Computed values

r2SCAN predicts that La₂CuN₂ (I4/mmm) has a cell volume of 173.9 Å³ and a number of atoms in the cell of 10. OFR2 gives CaRuCuSi₂ (I-4m2) a unit cell volume (10 atoms) of 161.5 Å³. HSE06 predicts that Rb₂PdH₄ (P4₂/mnm) has a unit cell volume of 300.7 Å³ and a number of atoms in the cell of 14. PBEsol+U gives Mg₂HgZnTe₄ (I-42m) a unit-cell volume (16 atoms) of 513.7 Å³ and a volume per atom of 32.11 Å³.